When Rb3KBa2Cu2 (space group P3m1) (spin-orbit: if heavy) is calculated with linear response in r2SCAN, the r2SCAN e-ph coupling parameter λ (incl. SOC correction, if any) is 0.20.